DFT results

| Formula | System | Functional | Magnetic moment [μB per atom] |
|---|---|---|---|
| Co4Cu intermetallic | (110) film, slab thickness ca. 12 Å, Miller indices {210} in the underlying cubic lattice, Ni substitution at the outermost Co positions | GGA-PBEsol | 1.21 |